Computed values

At the r²SCAN+rVV10 level, S4 Tl3 (R-3m) shows a bulk modulus of 43 GPa.
According to r²SCAN+U, Ba2 Cr1 Nb1 O6 (P63/mmc) has a bulk modulus of 149 GPa.
According to r2SCAN meta-GGA, Rh1 Zn5 Zr6 (Immm) has a bulk modulus of 122 GPa.
At the r²SCAN+rVV10 level, Cs3BiSe3 (P213) shows a bulk modulus of 12 GPa.
At the r2SCAN meta-GGA level, K3 Mo2 Na1 O8 (C2/c) shows a bulk modulus of 31 GPa.
According to r²SCAN+rVV10, Ba1 Ge7 N10 (Pc) has a bulk modulus of 127 GPa.
At the r2SCAN meta-GGA level, Ba5 O14 P3 (P63/m) shows a bulk modulus of 70 GPa.
According to PET-OMat-S (machine-learned potential), C1 N3 Ta1 Zr3 (Pmm2) has a bulk modulus of 252 GPa.
According to r2SCAN meta-GGA, Cu14 Li4 Pt21 (C2/m) has a bulk modulus of 201 GPa.
According to SevenNet-0 (machine-learned potential), Cl6 In1 Tl1 (R-3) has a bulk modulus of 13 GPa.
At the r2SCAN meta-GGA level, Pd1 Pt12 V3 (P4/mmm) shows a bulk modulus of 250 GPa.
At the r2SCAN meta-GGA level, Nd4 O13 Si3 Sr1 (P63) shows a bulk modulus of 134 GPa.
At the DFT (PBEsol) level, Fe3 Ti1 Zr2 (R-3m) shows a bulk modulus of 159 GPa.
According to r2SCAN meta-GGA, Ge1 Sn1 (F-43m) has a bulk modulus of 54 GPa.
At the r2SCAN meta-GGA level, As1 La1 O1 Ru1 (P4/nmm) shows a bulk modulus of 104 GPa.
At the r2SCAN meta-GGA level, samarium nitride (SmN) (Fm-3m) shows a bulk modulus of 158 GPa.
At the r²SCAN+rVV10 level, Au1 Po1 Rb1 (Pmma) shows a bulk modulus of 19 GPa.
At the r2SCAN meta-GGA level, Al5 Co4 Ru1 (P4/mmm) shows a bulk modulus of 179 GPa.
According to r2SCAN meta-GGA, Cu1 Ga1 Mg1 Pt1 (F-43m) has a bulk modulus of 135 GPa.
At the r²SCAN+U level, MgV4O10·4H2O (P-1) shows a bulk modulus of 44 GPa.
According to r2SCAN meta-GGA, La2Au4GeBi (P-3m1) has a bulk modulus of 82 GPa.
According to PET-OMat-S (machine-learned potential), rubidium tellurate (Rb2TeO4) (I4/mmm) has a bulk modulus of 47 GPa.
At the r2SCAN meta-GGA level, Hf1 Mn3 Ta2 (P4/mmm) shows a bulk modulus of 218 GPa.
According to SevenNet-0 (machine-learned potential), Co2 Ir1 La1 (C2/m) has a bulk modulus of 107 GPa.